Zr6GaSb (space group Pm-3), on the lattice of Ta6GaSb by HISS => calculated band gap 0.0 eV